Calculated properties

At the HSE level, a Cu(i) center in melt-quenched amorphous O0.75W0.25 (remark: this method failed its lab check; a learned potential made the glass; the carrier often lies away from the defect) shows a standard deviation of the thermodynamic transition level ε(+1/0) with respect to the VBM, over sites of 0.16 eV.
According to SevenNet-0 (machine-learned potential), Fe3Co4Ga in P4/mmm has a frequency of the lowest Γ-point optical mode (negative values denote imaginary frequencies) of -50.24 cm-1.